First-principles data

According to PET-OMat-S (machine-learned potential), hexagonal LaPd5 (space group P6/mmm, hexagonal) has a cell volume (Z = 1) of 112.9 Å³ and a volume per atom of 18.81 Å³.

According to PBE+D3(BJ), TaPtTe4 (space group P2/m) has a cell volume of 156.0 Å³ and a number of formula units Z of 1.

According to r2SCAN meta-GGA, HgAlGa3Sb4Te (space group Pm) has a cell volume of 602.8 Å³ and a number of formula units Z of 2.

According to r2SCAN meta-GGA, tetragonal Re3FeCo4 (space group I4/mmm, tetragonal) (remark: doubtful) has a cell volume of 191.4 Å³ and a number of formula units Z of 2.

According to r2SCAN+U, monoclinic Cs2Cu3VF12 (space group Cm, monoclinic) has a cell volume of 568.1 Å³, a number of formula units Z of 2 and a volume per atom of 15.78 Å³.

According to DFT (PBE), cubic Zr3TiN4 (space group Pm-3m, cubic) has a cell volume of 92.33 Å³ and a number of formula units Z of 1.

According to r2SCAN meta-GGA, Y4RhSi (space group P4/mcc) has a cell volume of 303.6 Å³ and a number of atoms in the cell of 12.

At the rev-vdW-DF2 level, trigonal Sn2SSeTe2 (space group P3m1, trigonal) shows a cell volume of 167.5 Å³, a number of formula units Z of 1 and a volume per atom of 27.91 Å³.

At the r2SCAN meta-GGA level, cubic BaSrNiSbO6 (space group F-43m, cubic) shows a cell volume (Z = 4) of 498.6 Å³ and a volume per atom of 12.46 Å³.

According to r2SCAN meta-GGA, orthorhombic LaVOS2 (space group Pnma, orthorhombic) has a cell volume of 353.4 Å³ and a number of atoms in the cell of 20.

According to DFT (PBE), tetragonal ZrWMnOs (space group I-4m2, tetragonal) has a cell volume of 125.5 Å³ and a number of atoms in the cell of 8.

At the PET-OMat-S+D3(BJ) (machine-learned potential) level, Cu2GaAlTe4 (space group I-4) shows a cell volume of 429.8 Å³ and a number of atoms in the cell of 16.